Simulation summary

FeCoPt3 (space group P21/m, monoclinic) by r²SCAN => site moments (Fe) 3.39 μB, site moments (Co) 2.16 μB